Q: What does r2SCAN meta-GGA give for the strontium bismuth copper oxide SrBi4Cu3O12 in Im-3, No. 204?
A: The energy above hull is 82 meV/atom, the cohesive energy is 4.01 eV/atom, the states at Fermi level is 0.10 per eV per atom, the unenhanced Sommerfeld coefficient is 4.6 mJ/(mol K²), the density is 8.11 g/cm³ and the formation energy with spin-orbit coupling is -1.074 eV/atom.

Q: What does r2SCAN meta-GGA give for intermetallic V5Cr4Pd in P4/mmm, No. 123?
A: The energy above hull is 52 meV/atom, the cohesive energy is 4.16 eV/atom, the states at Fermi level is 0.86 per eV per atom, the unenhanced Sommerfeld coefficient is 20.3 mJ/(mol K²) and the density is 7.21 g/cm³.